DFT results

| crystal | space group | theory | remark | result |
|---|---|---|---|---|
| LiCa$_3$SiS$_3$ | I$\bar{4}$3m | r2SCAN | - | unit cell volume 1417 Å³; number of atoms in the cell 64 |
| KAuS2 | C2/m | r²SCAN+rVV10 | - | unit cell volume (8 atoms) 216.7 Å³; volume per atom 27.09 Å³ |
| NiCu$_3$ | R$\bar{3}$m | MEAM (force field) | - | unit cell volume (hexagonal axes) 138.8 Å³; number of atoms in the cell 12 |
| LiZr$_2$Ni$_3$Bi$_3$ | Imm2 | r²SCAN+rVV10 | - | unit cell volume 351.0 Å³; number of atoms in the cell 18; volume per atom 19.50 Å³ |
| WPt$_2$Cu | P4/mmm | SevenNet-l3i5 (machine-learned potential) | doubtful: it relaxed to a cell whose proportions differ from the given one's by over 8% | unit cell volume 59.37 Å³; number of formula units Z 1 |
| MgIn$_2$Ti(BO$_3$)$_4$ | P$\bar{1}$ | HSE06 | - | unit cell volume 195.2 Å³; number of formula units Z 1 |
| Pt$_2$Ge | P6$_3$/mmc | r²SCAN+rVV10 | - | unit cell volume (Z = 2) 92.79 Å³ |
| CsMgMnCl$_6$ | C2 | r²SCAN+U+rVV10 | - | unit cell volume (Z = 2) 539.6 Å³; volume per atom 29.98 Å³ |
| K$_2$CuScCl$_6$ | R3 | rev-vdW-DF2 | - | unit cell volume (hexagonal axes, Z = 3) 774.9 Å³ |
| TaN | P$\bar{6}$2m | PBEsol | - | unit cell volume 67.44 Å³; number of formula units Z 3 |
| Ag$_5$Mn$_4$Ga$_5$CrTe$_{15}$ | Cm | r2SCAN | - | unit cell volume 1853 Å³; number of atoms in the cell 60 |
| ZrTiPt$_2$Si$_2$ | P$\bar{4}$m2 | r2SCAN | - | unit cell volume 107.5 Å³; number of formula units Z 1; volume per atom 17.92 Å³ |
| Ru$_2$NiAl$_3$ | P4/mmm | PBEsol | - | unit cell volume (Z = 1) 76.51 Å³ |
| CsLiAuBi | Ama2 | PBEsol | - | unit cell volume (Z = 4) 556.8 Å³; volume per atom 34.80 Å³ |
| BaGa$_7$ | C2/m | r2SCAN | - | unit cell volume (16 atoms) 347.8 Å³; volume per atom 21.74 Å³ |
| KRb₂Ag₃BiSb | R3m | PBEsol | - | unit cell volume (hexagonal axes) 779.8 Å³; number of formula units Z 3 |
| Ag$_2$ZnSiH$_8$ | P3m1 | PBE | - | unit cell volume (Z = 1) 177.8 Å³ |
| NaSr6Ni3O12 | R32 | r2SCAN | - | unit cell volume (hexagonal axes) 854.7 Å³; number of formula units Z 3; volume per atom 12.95 Å³ |
| Y2PdRh | P4/mmm | revTPSS | - | unit cell volume (4 atoms) 81.38 Å³; volume per atom 20.35 Å³ |
| AgPbMgF$_7$ | Imma | r2SCAN | - | unit cell volume (Z = 4) 645.6 Å³; volume per atom 16.14 Å³ |
| LiCa$_2$NSe | P4/mmm | PBEsol | - | unit cell volume (Z = 1) 90.06 Å³ |
| TiO2 | P3221 | rigid-ion Morse (force field) | - | unit cell volume 172.7 Å³; number of atoms in the cell 9; volume per atom 19.19 Å³ |
| Cu$_2$SSe | P$\bar{6}$m2 | r²SCAN+rVV10 | - | unit cell volume 62.32 Å³; number of atoms in the cell 4 |
| Ca2CrOsO6 | R-3 | r2SCAN | - | unit cell volume (hexagonal axes, Z = 3) 335.1 Å³ |
| VMoP$_2$ | P3m1 | r2SCAN | - | unit cell volume (Z = 2) 111.0 Å³; volume per atom 13.87 Å³ |
| HgReCl$_6$ | P3$_1$12 | r²SCAN+rVV10 | - | unit cell volume 626.6 Å³; number of atoms in the cell 24 |
| Ba$_4$SSe$_3$ | R$\bar{3}$m | r2SCAN | - | unit cell volume (hexagonal axes, 24 atoms) 858.8 Å³ |
| sodium bromate | P2₁3 | r2SCAN | - | unit cell volume 297.0 Å³; number of formula units Z 4; volume per atom 14.85 Å³ |
| KCu3S2 | C2/m | r2SCAN | - | unit cell volume 426.2 Å³; number of formula units Z 4 |
| YLuSi$_2$ | Pm | r2SCAN | - | unit cell volume (Z = 1) 83.20 Å³ |
| W$_2$Al | I4/mcm | PET-MAD-S 1.6 (machine-learned potential) | - | unit cell volume 183.2 Å³; number of atoms in the cell 12; volume per atom 15.27 Å³ |
| LaCdInGa2 | I-4m2 | r2SCAN | - | unit cell volume 229.5 Å³; number of formula units Z 2 |